{"formula": "BiInS2", "sg": "P2_1/m, monoclinic", "xc": "r2SCAN+rVV10, for the best-conducting or the mean polarisation", "photon energy at which the imaginary part of the interband dielectric function reaches 1 (highest-conductivity polarization or polarization average) [eV]": 0.90}